Crystal & Symmetry & System & Theory & Surface ionization potential [eV] \\
\hline
monoclinic ordered CaZr0.5Ti0.5N2(31-1) slab & P2/m & Ca2ZrTiN4-terminated, with Ca2ZrTiN4 beneath, from the bulk band edges & r²SCAN & 2.89 \\
orthorhombic MnK2S2(010) slab & Ibam & K-terminated, with S beneath, from the bulk band edges & r²SCAN+rVV10 & 3.31 \\